DFT results

## BaSr2Ag4 (#71)
linear response in r2SCAN results
electron-phonon coupling constant λ: 0.22

## ZrNbC2 (#129), spin-orbit: if heavy
linear response in r2SCAN results
electron-phonon coupling constant λ: 1.15

## Ti8N7 (Fm-3m)
linear response in r2SCAN results
electron-phonon coupling constant λ: 0.89